Calculated properties

Crystal & Space group & Theory & Result \\
\hline
NiPtH6 & R-3 & PBEsol & cell volume V (hexagonal axes) 169.2 Å³; number of formula units Z 3; volume per atom 7.050 Å³ \\
NaAuTe & F4̄3m & PET-MAD-S 1.6 (machine-learned potential) & cell volume V 310.5 Å³; number of atoms in the cell 12 \\
wurtzite-derived Mg₂SbN₃ & - & PBEsol & unit-cell volume (24 atoms) 325.5 Å³ \\
Pt₃Cd & Pm3̄m & PBEsol & conventional cell volume (Z = 1) 62.88 Å³ \\
CaRhGeSi₂ & I4mm & r²SCAN+SOC & volume of the conventional unit cell 177.7 Å³; number of atoms in the cell 10; volume per atom 17.77 Å³ \\
CsRbH₂ & P4/mmm & PBE & cell volume 117.8 Å³; number of formula units Z 1; volume per atom 29.44 Å³ \\
Cs₂AgBiF₆ & Fm3̄m & PBEsol & cell volume V 808.1 Å³; number of atoms in the cell 40 \\
tetragonal STO & - & r²SCAN+rVV10 & unit cell volume (20 atoms) 236.6 Å³ \\
Cu4Cd3PbBi4 & P-43m & LDA & unit-cell volume 268.1 Å³; number of atoms in the cell 12 \\
Ag₂HgSiS₂Te₂ & Fmm2 & PBEsol & volume of the conventional unit cell 835.3 Å³; number of atoms in the cell 32 \\
BeGeP2 & I-42d & PET-OMat-S (machine-learned potential) & unit cell volume (Z = 4) 283.8 Å³ \\
TiW₂Ru & Immm & HSE12s & unit cell volume 120.4 Å³; number of atoms in the cell 8 \\
Fe₆In₅Pb & Immm & PBEsol & unit cell volume (24 atoms) 421.1 Å³ \\
HfPt2Se6 & P-3m1 & PBE+D3(BJ) & cell volume V (Z = 1) 193.7 Å³ \\
Ag6CSe & P-6m2 & AM05 & volume of the unit cell 136.7 Å³; number of formula units Z 1; volume per atom 17.09 Å³ \\
KLaNb₆Cl₁₈ & R3 & r²SCAN+rVV10 & cell volume (hexagonal axes, 78 atoms) 1928 Å³ \\
Cs₂KBr₃ & P3̄m1 & LDA & volume of the conventional unit cell 236.7 Å³; number of atoms in the cell 6 \\
1T-platinum disulfide & - & rVV10 & volume of the unit cell (Z = 1) 57.30 Å³ \\
Li₂MgTh₂N₄ & R3̄m & HSE06+D3 & unit-cell volume (hexagonal axes) 353.4 Å³; number of formula units Z 3 \\
FeOCl & Pmmn & r²SCANh & unit cell volume 101.7 Å³; number of formula units Z 2 \\
NaCd₂GaSe₄ & Pmn2₁ & PBEsol & cell volume V 441.1 Å³; number of formula units Z 2 \\
BaZnOTe & P6₃mc & PBEsol & volume of the conventional unit cell (Z = 2) 200.5 Å³ \\
W₂Rh₃Zn & P4/mmm & PBEsol & volume of the unit cell (Z = 1) 84.23 Å³ \\
Sc₂MgB₆ & P6/mmm & r2SCAN & unit cell volume 89.01 Å³; number of formula units Z 1 \\